compound & symmetry & system & method & remark & result \\
\hline
NaSSe$_{2}$Tl & Cm, no. 8 & - & SG4 & - & Debye characteristic temperature from elastic data 145.3 K \\
Sc5Ga6Al & Immm & - & DFT (r2SCAN) & - & ρλ figure of merit along the worst transport axis 39.1 ×10⁻¹⁶ Ω m² \\
Ac$_{2}$HNTe & I-4m2, no. 119 & - & DFT (r2SCAN) & - & volume 24.5 Å³/atom \\
Sr2NiAuN & P4/mmm & - & DFT (r2SCAN) & - & CIE L* 74; a* -3; CIELAB b* (+ yellow, − blue) 4; metric chroma C*$_{ab}$ 5 \\
AlS$_{6}$Sb$_{2}$Sc & R3m, no. 160 & - & DFT (LDA) & - & CBM effective mass 0.60 m_e \\
Hg$_{2}$InKS$_{4}$(010) slab & I222, no. 23 & - & DFT (r2SCAN) & - & E$_{vac}$ − E$_{VBM}$ 6.52 eV \\
AsMnOSi & Pmma, no. 51 & - & DFT (r2SCAN) & not the ground state; doubtful: it relaxed to a cell whose proportions differ from the given one's by over 8% & volume 14.9 Å³/atom \\
C$_{4}$GeMoW$_{2}$ & P3m1, no. 156 & +1% (11-20) biaxial strain, out-of-plane dimension fixed & AM05 & - & DOS within ~0.2 eV of E$_{F}$ 0.530 states/eV per atom \\